First-principles data

## LaY₃Al₈ in R3m, no. 160
r2SCAN meta-GGA results
formation energy relative to the convex hull: 15 meV atom⁻¹
cohesive energy: 4.31 eV per atom
DOS at the Fermi level: 0.67 per eV per atom
γ_band: 19.1 mJ/(mol K²)
ρ: 4.14 g/cc